We ran r2SCAN on K₅BiO₅ (space group C2, no. 5) and found that its number of 3p electrons per potassium atom in filled states is 6.0, its occupied K 3p band center relative to the valence band maximum is -12.60 eV, its number of 6s electrons per bismuth atom in filled states is 1.0, its occupied Bi 6s band center relative to the valence band maximum is -7.98 eV, its number of 6p electrons per bismuth atom in filled states is 1.2 and its occupied Bi 6p band center relative to the valence band maximum is -2.90 eV. When Hf2N2S (space group Immm) is calculated with HSE06, the ε∞ is 6.58, the refractive index (RI) is 2.56, the birefringence δ is 0.387, the normal-incidence reflectance below the band gap is 0.193 and the electronic polarizability is 12.9 Å³ per formula unit. When Cu₂ZnCdV₂O₈ (space group C2/m, no. 12) (+1.5% biaxial strain in the (001) plane) is calculated with PBEsol, the volume is 12 Å³/atom. When ErMn₂ (space group P6₃/mmc, no. 194) is calculated with r2SCAN, the Er 5d projected DOS at the Fermi level (states/eV per Er atom) is 0.73 and the Mn 3d projected DOS at the Fermi level (states/eV per Mn atom) is 0.52. When NaLi₂AcP₂ (space group P-3m1, no. 164) is calculated with PBEsol, the softest optical mode frequency at q = 0 (negative if unstable) is 101.4 1/cm. We ran r2SCAN on WFeCo₆ (space group I4/mmm, no. 139) (on the lattice of WFeIr6) and found that its total magnetic moment per atom is 1.3 Bohr magnetons per atom. We ran r2SCAN on Hf₄CN (space group P-3m1, no. 164) and found that its volume is 16 Å³/atom. We ran r2SCAN on Mo3Cr13 (space group Amm2) and found that its E_f is 0.1 eV atom⁻¹. We ran evGW@r2SCAN on InSnS3 (space group P-31m) (on the lattice of InGeS3) and found that its computed band gap is 1.5 eV. We ran r2SCAN+rVV10 on BaAg₄Te₃ (space group P4/mmm, no. 123) and found that its single-crystal elastic constant C11 is 73.3 GPa, its single-crystal elastic constant C12 is 28.3 GPa, its single-crystal elastic constant C13 is 41.1 GPa, its single-crystal elastic constant C33 is 80.7 GPa, its single-crystal elastic constant C44 is 11.0 GPa and its single-crystal elastic constant C66 is 9.8 GPa. We ran r2SCAN on Y3ONS2 (space group C2/m) and found that its single-crystal elastic constant C46 is 4.7 GPa. We ran r2SCAN+U on Zn₁₅CoW₈O₃₂ (space group P1, no. 1) (remark: the magnetic order is undecided) and found that its total magnetic moment per atom is 0.1 Bohr magnetons per atom. When C17H11NO (space group P-1) is calculated with r2SCAN+rVV10, the single-crystal elastic constant C24 is 0.2 GPa, the single-crystal elastic constant C25 is 1.2 GPa, the single-crystal elastic constant C26 is -6.6 GPa, the single-crystal elastic constant C34 is -1.7 GPa, the single-crystal elastic constant C35 is 3.4 GPa and the single-crystal elastic constant C36 is -1.9 GPa. We ran r2SCAN+rVV10 on cubic ZnS(110) on top of Na₂O(110) and found that its work of separation (WoS) is 1.51 J m-2, its shortest distance across the interface is 1.98 Å and its interfacial dipole is 3.26 eV. When Ni₆Zn₅Ga (space group P2/m, no. 10) is calculated with r2SCAN, the shear modulus of elasticity is 73 GPa and the Young modulus is 191 GPa. We ran r2SCAN on BiZrSbO6 (space group P-31c) and found that its B/G is 2.23, its longitudinal wave speed cL is 5.74 km s⁻¹, its transverse acoustic velocity is 3.04 km s⁻¹, its Debye-averaged speed of sound is 3.40 km s⁻¹, its Debye temperature is 421 K and its lower limit of lattice thermal conductivity is 1.1 W/m-K. We ran r2SCAN on Pt7InB2 (space group C222) and found that its mean atoms-in-molecules (AIM) charge on Pt is -0.30 e, its mean atoms-in-molecules (AIM) charge on In is 1.14 e and its mean atoms-in-molecules (AIM) charge on B is 0.47 e. When YIn₃S₆ (space group R3, no. 146) is calculated with r2SCAN, the density is 4.49 g/cm^3, the energy above the lowest-energy combination of other phases is 47 meV/atom and the cohesive energy of the solid is 4.03 eV atom⁻¹. Measurements on YIn3S6 (orthorhombic, Pbam) find a density of 4.38 g/cm³ (directly measured density). We ran r2SCAN on Sc₄ZnGa₃ (space group R-3m, no. 166) and found that its unscreened Drude plasma frequency ħω_p is 3.49 eV, its minimum Drude plasma frequency over polarization directions is 3.30 eV, its lowest volume plasmon energy Ep is 14.07 eV, its solar absorptivity of the opaque material is 45 %, its VLT (10 nm film) is 19 % and its hyperbolic bandwidth is 0.00 eV. We ran r2SCAN shifted to the HSE06 gap on NaRa₄B₃N₆ (space group Im-3m, no. 229) and found that its optical absorption coefficient for vertical transitions at a wavelength of 589 nm is 0.00 per μm and its theoretical maximum power conversion efficiency of a 0.5 μm thick solar cell from direct absorption is 0.1 %. When HfNbMo (space group I4mm, no. 107) is calculated with r2SCAN, the ρ × λ (worst axis) is 14.3 ×10⁻¹⁶ Ω m². When ZrSn₂S₃Se₃ (space group P3m1, no. 156) (+1.5% uniaxial strain along [11-20]) is calculated with sX-LDA, the computed Eg^dir is 1.658 eV, the strain-induced change in total energy is 1.995 meV/atom and the stress along the uniaxial loading direction (positive for tension) is 1.752 GPa. We ran r2SCAN on Zr₂Co₂Pt (space group P4/mbm, no. 127) and found that its DOS at EF with SOC is 0.64 per eV per atom and its cohesive energy with SOC is 5.64 eV atom⁻¹. When Sc₅Ni₂Te₂ (space group Pnma, no. 62) is calculated with r2SCAN, the single-crystal elastic constant C11 is 126 GPa, the single-crystal elastic constant C12 is 59.8 GPa, the single-crystal elastic constant C13 is 45.3 GPa, the single-crystal elastic constant C22 is 111 GPa, the single-crystal elastic constant C23 is 54.1 GPa and the single-crystal elastic constant C33 is 129 GPa. We ran PBE0 on Mg₈Sc₁₅AlO₃₂ (space group R-3m, no. 166) and found that its ε∞ is 3.45, its lowest zone-centre optical mode frequency is 133 1/cm and its highest zone-centre vibrational frequency including the LO shift is 722 1/cm. When NiAgCu₂ (space group P2/m, no. 10) is calculated with PBEsol, the bulk modulus B is 163 GPa. We ran r2SCAN on C on O's site next to N on O's site in monoclinic HfO2 (space group P21/c) (remark: the host may rearrange around C_O–N_O(+5); a level of C_O–N_O may be missing) and found that its metastable (5+/4+) transition level above the valence band is 2.32 eV. When SrMnRhO₆ (space group P312, no. 149) is calculated with r2SCAN, the vibrational free energy at 50 K is 68 meV/atom, the vibrational free energy at 100 K is 66 meV/atom, the vibrational free energy at 200 K is 57 meV/atom, the vibrational free energy at 298 K is 41 meV/atom, the vibrational free energy at 600 K is -44 meV/atom and the vibrational free energy at 1000 K is -212 meV/atom. When Na₂ReF₆ (space group P4₂/mnm, no. 136) is calculated with HSE06, the computed minimum vertical gap between the valence and conduction bands is 5.43 eV. When Ba₂CdBr₆ (space group P2₁/c, no. 14) is calculated with r2SCAN+rVV10, the average self-force constant of Ba is 60 N/m, the average self-force constant of Cd is 80 N/m and the average self-force constant of Br is 49 N/m. We ran r2SCAN on FePdSb₆ (space group Pn-3, no. 201) and found that its shear modulus of elasticity is 58 GPa and its Young modulus is 143 GPa. We ran r2SCAN on NaIF₆ (space group R-3, no. 148) and found that its number of 5p electrons per iodine atom in filled states is 1.7, its occupied I 5p band center relative to the valence band maximum is -6.68 eV, its number of 2p electrons per fluorine atom in filled states is 5.5 and its occupied F 2p band center relative to the valence band maximum is -3.34 eV.